Calculated properties

## potassium metaarsenate (KAsO3) (space group Pbcn)
r²SCAN results
O 2p orbital occupancy per atom: 5.0
band center ε_2p − E_VBM of occupied O states: -1.91 eV

## YAlGe2 (space group I4/mmm)
r²SCAN results
Ge 4p orbital occupancy per atom: 2.8
centre of gravity of the occupied Ge 4p states with respect to the Fermi energy: -3.02 eV

## CaCu2Si (space group R3m)
r²SCAN results
Cu 3d orbital occupancy per atom: 9.8
centre of gravity of the occupied Cu 3d states with respect to the Fermi energy: -3.62 eV
Si 3p orbital occupancy per atom: 3.9
centre of gravity of the occupied Si 3p states with respect to the Fermi energy: -3.29 eV

## C7H7N5O2S (space group P-1)
r²SCAN+rVV10 results
N 2p orbital occupancy per atom: 3.3
band center ε_2p − E_VBM of occupied N states: -4.57 eV
S 3p orbital occupancy per atom: 1.6
band center ε_3p − E_VBM of occupied S states: -6.97 eV

## BaSr3Ni (space group Pm-3m)
r²SCAN results
Ba 5p orbital occupancy per atom: 6.0
centre of gravity of the occupied Ba 5p states with respect to the Fermi energy: -14.93 eV
Ni 3d orbital occupancy per atom: 9.2
centre of gravity of the occupied Ni 3d states with respect to the Fermi energy: -1.30 eV

## Pb5I2F8 (space group R3m)
r²SCAN+rVV10 results
F 2p orbital occupancy per atom: 5.6
band center ε_2p − E_VBM of occupied F states: -3.49 eV

## C6H7IN2S (space group P-1)
r²SCAN+rVV10 results
S 3p orbital occupancy per atom: 4.3
band center ε_3p − E_VBM of occupied S states: -1.64 eV
I 5p orbital occupancy per atom: 5.7
band center ε_5p − E_VBM of occupied I states: -0.73 eV

## MgAu6 (space group P4/mmm)
r²SCAN results
Au 5d orbital occupancy per atom: 9.8
centre of gravity of the occupied Au 5d states with respect to the Fermi energy: -4.37 eV

## Y4MgRuZn2 (space group R-3m)
r²SCAN results
Y 4d orbital occupancy per atom: 2.4
centre of gravity of the occupied Y 4d states with respect to the Fermi energy: -1.58 eV
Ru 4d orbital occupancy per atom: 7.6
centre of gravity of the occupied Ru 4d states with respect to the Fermi energy: -1.74 eV
Zn 3d orbital occupancy per atom: 9.9
centre of gravity of the occupied Zn 3d states with respect to the Fermi energy: -7.13 eV

## NaIn(IO3)4 (space group P21/c)
r²SCAN+rVV10 results
O 2p orbital occupancy per atom: 4.9
band center ε_2p − E_VBM of occupied O states: -2.27 eV

## ZrAg4 (space group I4/m)
r²SCAN results
Zr 4d orbital occupancy per atom: 3.3
centre of gravity of the occupied Zr 4d states with respect to the Fermi energy: -2.60 eV
Ag 4d orbital occupancy per atom: 9.8
centre of gravity of the occupied Ag 4d states with respect to the Fermi energy: -5.57 eV

## C17H13BrO2Se (space group P-1)
r²SCAN+rVV10 results
Se 4p orbital occupancy per atom: 2.8
band center ε_4p − E_VBM of occupied Se states: -4.31 eV
Br 4p orbital occupancy per atom: 5.0
band center ε_4p − E_VBM of occupied Br states: -2.89 eV

## CsCd4Sb3 (space group P4/mmm)
r²SCAN+rVV10 results
Sb 5p orbital occupancy per atom: 4.5
centre of gravity of the occupied Sb 5p states with respect to the Fermi energy: -2.34 eV

## Cu2FeZr3S8 (space group R-3m)
r²SCAN results
Cu 3d orbital occupancy per atom: 9.7
band center ε_3d − E_VBM of occupied Cu states: -2.20 eV
Fe 3d orbital occupancy per atom: 6.3
band center ε_3d − E_VBM of occupied Fe states: -3.48 eV
Zr 4d orbital occupancy per atom: 2.6
S 3p orbital occupancy per atom: 4.7

## Ba2PtCu3Sb4 (space group P-4m2)
r²SCAN results
Sb 5s orbital occupancy per atom: 1.8
centre of gravity of the occupied Sb 5s states with respect to the Fermi energy: -9.57 eV
Sb 5p orbital occupancy per atom: 4.0
centre of gravity of the occupied Sb 5p states with respect to the Fermi energy: -3.17 eV

## NiRhF4 (space group P-1)
r²SCAN+U results
Ni 3d orbital occupancy per atom: 8.1
band center ε_3d − E_VBM of occupied Ni states: -3.88 eV
Rh 4d orbital occupancy per atom: 7.5
band center ε_4d − E_VBM of occupied Rh states: -1.63 eV
F 2p orbital occupancy per atom: 5.6
band center ε_2p − E_VBM of occupied F states: -5.51 eV

## MnRu4Al3 (space group Pmmm)
r²SCAN results
Mn 3d orbital occupancy per atom: 5.5
centre of gravity of the occupied Mn 3d states with respect to the Fermi energy: -2.71 eV
Ru 4d orbital occupancy per atom: 7.5
centre of gravity of the occupied Ru 4d states with respect to the Fermi energy: -2.25 eV
Al 3p orbital occupancy per atom: 2.0
centre of gravity of the occupied Al 3p states with respect to the Fermi energy: -3.60 eV

## dititanium oxide (Ti2O) (space group Pnnm)
r²SCAN results
Ti 3d orbital occupancy per atom: 2.8
centre of gravity of the occupied Ti 3d states with respect to the Fermi energy: -1.85 eV
O 2p orbital occupancy per atom: 4.9
centre of gravity of the occupied O 2p states with respect to the Fermi energy: -7.39 eV

## Bi2CmTiNbO9 (space group P21)
r²SCAN results
Bi 6s orbital occupancy per atom: 1.8
band center ε_6s − E_VBM of occupied Bi states: -8.40 eV
Bi 6p orbital occupancy per atom: 1.3
band center ε_6p − E_VBM of occupied Bi states: -3.81 eV
number of electrons in occupied 6d states per curium atom: 1.1
occupied Cm 6d band center relative to the VBM: -3.41 eV

## KP2Po (space group P21/m)
r²SCAN+rVV10 results
K 3p orbital occupancy per atom: 6.0
band center ε_3p − E_VBM of occupied K states: -13.95 eV
P 3p orbital occupancy per atom: 3.4
band center ε_3p − E_VBM of occupied P states: -4.09 eV
Po 6p orbital occupancy per atom: 4.5
band center ε_6p − E_VBM of occupied Po states: -1.37 eV

## ZrTi2Nb (space group Pmma)
r²SCAN results
Zr 4d orbital occupancy per atom: 3.2
centre of gravity of the occupied Zr 4d states with respect to the Fermi energy: -1.48 eV
Ti 3d orbital occupancy per atom: 2.8
centre of gravity of the occupied Ti 3d states with respect to the Fermi energy: -1.31 eV
Nb 4d orbital occupancy per atom: 4.5
centre of gravity of the occupied Nb 4d states with respect to the Fermi energy: -1.66 eV

## SrEu(CN2)I2 (space group Cm)
r²SCAN results
N 2p orbital occupancy per atom: 4.0
band center ε_2p − E_VBM of occupied N states: -5.80 eV
I 5p orbital occupancy per atom: 5.5
band center ε_5p − E_VBM of occupied I states: -3.97 eV

## Sr4La2Sb3O2 (space group I4/mmm)
r²SCAN+rVV10 results
Sb 5p orbital occupancy per atom: 4.5
centre of gravity of the occupied Sb 5p states with respect to the Fermi energy: -2.73 eV
O 2p orbital occupancy per atom: 5.1
centre of gravity of the occupied O 2p states with respect to the Fermi energy: -5.10 eV

## TiTa5Mo6 (space group Immm)
r²SCAN results
Ti 3d orbital occupancy per atom: 2.8
centre of gravity of the occupied Ti 3d states with respect to the Fermi energy: -1.34 eV
Ta 5d orbital occupancy per atom: 3.9
centre of gravity of the occupied Ta 5d states with respect to the Fermi energy: -2.03 eV
Mo 4d orbital occupancy per atom: 5.3
centre of gravity of the occupied Mo 4d states with respect to the Fermi energy: -1.91 eV